Q: What does PBEsol give for Tb2B2C3 [Cmmm]?
A: The magnetic moment is 1.7 μB/atom.

Q: What does r2SCAN+U give for rhombohedral sodium nickel fluoride Na4NiF6 [R-3c]?
A: The magnetic moment is 0.2 μB/atom.